Calculated properties

1. GaBAsSb [Pmm2]: r²SCAN lowest optical phonon frequency at Γ (imaginary shown as negative) 75.98 1/cm, orientation-averaged linear thermal expansion coefficient αL(300 K) 6.644 ppm/K, Gruneisen gamma at 300 K 0.934, Cp at 300 K 86.80 J/(mol K), standard entropy at 298.15 K 108.20 J/(mol K)
2. TiNiZn₂ [F4̄3m]: r²SCAN energy above hull (E_hull) 22 meV per atom, E_coh per atom 3.38 eV/atom, N(EF) 0.42 per eV per atom, bare linear specific-heat coefficient γb 3.96 mJ/(mol K²), ρ 7.51 g/cc
3. marcasite-type osmium diantimonide (OsSb2), element: Sb: r2SCAN+rVV10, harmonic edge wavenumber ratio ν_high/ν_low for the first gap in the r2SCAN lattice vibration spectrum (1 in the absence of a gap) 1, zero-point vibrational energy (ZPVE) from the r2SCAN meta-GGA 29.3 meV per atom, r2SCAN vibrational entropy at 298 K 101.7 J/(mol K), Sb phonon band center from r2SCAN 163 1/cm, ⟨F⟩_Sb (r²SCAN) 208 N/m, 1D u_rms(Sb) at 0 K (r2SCAN) 0.0312 Å
4. LuPd5P [P4/mmm]: r²SCAN energy above hull (E_hull) 0.0 meV per atom, E_coh per atom 4.85 eV/atom, N(EF) 0.26 per eV per atom, bare linear specific-heat coefficient γb 4.34 mJ/(mol K²), ρ 11.02 g/cc